Within r2SCAN+rVV10, YbIn2Se4 (space group Cccm) is found to have a Pugh's ratio B/G of 2.19, a longitudinal wave speed cL of 3.18 km/s, a transverse acoustic velocity of 1.70 km/s, an average sound velocity of 1.90 km/s, a Debye temperature θD of 189 K and an amorphous limit of the lattice thermal conductivity of 0.41 W/m-K.